Computed values

compound & space group & theory & result \\
\hline
HfTiRh2Sb2 & Pm & r²SCAN & electrons per atom (filled shells, Sb 5s) 1.5; band centre from the valence band top (filled shells, Sb 5s) -10.11 eV; electrons per atom (filled shells, Sb 5p) 3.6; band centre from the valence band top (filled shells, Sb 5p) -3.49 eV \\
LiAcSi & P63/mmc & r²SCAN & electrons per atom (filled shells, Ac 6d) 2.1; band centre from the Fermi level (filled shells, Ac 6d) -2.05 eV; electrons per atom (filled shells, Ac 5f) 0.3; band centre from the Fermi level (filled shells, Ac 5f) -2.02 eV; electrons per atom (filled shells, Si 3p) 3.4; band centre from the Fermi level (filled shells, Si 3p) -1.32 eV \\
Rh6NbTi5 & Immm, No. 71 & r²SCAN & electrons per atom (filled shells, Ti 3d) 2.8; band centre from the Fermi level (filled shells, Ti 3d) -2.38 eV; electrons per atom (filled shells, Nb 4d) 4.3; band centre from the Fermi level (filled shells, Nb 4d) -2.09 eV; electrons per atom (filled shells, Rh 4d) 8.3; band centre from the Fermi level (filled shells, Rh 4d) -3.21 eV \\
YFeGe3 & Cmcm & r²SCAN & electrons per atom (filled shells, Y 4d) 2.1; band centre from the Fermi level (filled shells, Y 4d) -3.79 eV; electrons per atom (filled shells, Fe 3d) 6.9; band centre from the Fermi level (filled shells, Fe 3d) -2.67 eV; electrons per atom (filled shells, Ge 4s) 1.4; band centre from the Fermi level (filled shells, Ge 4s) -9.29 eV \\
HgAg2GeSe2S2 & C2, No. 5 & r2SCAN+rVV10 & electrons per atom (filled shells, Ge 4p) 2.2; electrons per atom (filled shells, Se 4p) 4.7; band centre from the valence band top (filled shells, Se 4p) -2.84 eV; electrons per atom (filled shells, S 3p) 4.8; band centre from the valence band top (filled shells, S 3p) -3.22 eV \\
Ba2Fe2Ti4O13 & C2/m & r2SCAN+U & electrons per atom (filled shells, Ba 5p) 5.9; band centre from the valence band top (filled shells, Ba 5p) -10.55 eV; electrons per atom (filled shells, Fe 3d) 5.7; band centre from the valence band top (filled shells, Fe 3d) -5.36 eV; electrons per atom (filled shells, Ti 3d) 1.9; band centre from the valence band top (filled shells, Ti 3d) -3.06 eV \\
In4Pd2Sc & P4/mmm, No. 123 & r²SCAN & electrons per atom (filled shells, In 5p) 2.1; band centre from the Fermi level (filled shells, In 5p) -3.20 eV \\
La6N3S4Br & Pnma & r²SCAN & electrons per atom (filled shells, La 5d) 1.7; band centre from the valence band top (filled shells, La 5d) -2.48 eV; electrons per atom (filled shells, La 4f) 0.2; band centre from the valence band top (filled shells, La 4f) -1.18 eV; electrons per atom (filled shells, N 2p) 3.9; band centre from the valence band top (filled shells, N 2p) -0.98 eV \\
GaFeZr4 & P4/mcc, No. 124 & r²SCAN & electrons per atom (filled shells, Ga 4p) 2.5; band centre from the Fermi level (filled shells, Ga 4p) -2.15 eV \\
RhCuBa2O6 & C2/m, No. 12 & r²SCAN & electrons per atom (filled shells, Ba 5p) 5.9; band centre from the Fermi level (filled shells, Ba 5p) -11.05 eV; electrons per atom (filled shells, Cu 3d) 9.0; band centre from the Fermi level (filled shells, Cu 3d) -3.43 eV; electrons per atom (filled shells, Rh 4d) 6.7; band centre from the Fermi level (filled shells, Rh 4d) -4.60 eV \\
Ga3RuZr2 & P63/mmc, No. 194 & r²SCAN & electrons per atom (filled shells, Zr 4d) 3.0; band centre from the Fermi level (filled shells, Zr 4d) -2.02 eV; electrons per atom (filled shells, Ru 4d) 7.3; band centre from the Fermi level (filled shells, Ru 4d) -2.55 eV; electrons per atom (filled shells, Ga 4s) 1.0; band centre from the Fermi level (filled shells, Ga 4s) -7.35 eV \\
AlCu3Y2 & Fmmm, No. 69 & r²SCAN & electrons per atom (filled shells, Y 4d) 2.1; band centre from the Fermi level (filled shells, Y 4d) -2.18 eV; electrons per atom (filled shells, Cu 3d) 9.7; band centre from the Fermi level (filled shells, Cu 3d) -3.18 eV; electrons per atom (filled shells, Al 3p) 2.7; band centre from the Fermi level (filled shells, Al 3p) -2.13 eV \\
RhNi6Fe5 & Cmmm, No. 65 & r²SCAN & electrons per atom (filled shells, Fe 3d) 6.6; band centre from the Fermi level (filled shells, Fe 3d) -3.18 eV; electrons per atom (filled shells, Ni 3d) 8.8; band centre from the Fermi level (filled shells, Ni 3d) -2.35 eV; electrons per atom (filled shells, Rh 4d) 8.4; band centre from the Fermi level (filled shells, Rh 4d) -3.25 eV \\
Cs2SiF6 & Fm-3m & r²SCAN & electrons per atom (filled shells, Cs 5p) 6.0; band centre from the valence band top (filled shells, Cs 5p) -4.03 eV; electrons per atom (filled shells, Si 3p) 0.6; band centre from the valence band top (filled shells, Si 3p) -3.73 eV; electrons per atom (filled shells, F 2p) 5.7; band centre from the valence band top (filled shells, F 2p) -1.56 eV \\
Ag10Si4O13 & P-1, No. 2 & r²SCAN & electrons per atom (filled shells, Ag 4d) 9.8; band centre from the valence band top (filled shells, Ag 4d) -2.50 eV; electrons per atom (filled shells, Si 3p) 0.9; band centre from the valence band top (filled shells, Si 3p) -5.54 eV; electrons per atom (filled shells, O 2p) 5.2; band centre from the valence band top (filled shells, O 2p) -4.00 eV \\
CaLiCs2Br5 & Cmc21, No. 36 & r2SCAN+rVV10 & electrons per atom (filled shells, Cs 5p) 6.0; band centre from the valence band top (filled shells, Cs 5p) -6.39 eV; electrons per atom (filled shells, Br 4p) 5.8; band centre from the valence band top (filled shells, Br 4p) -1.05 eV \\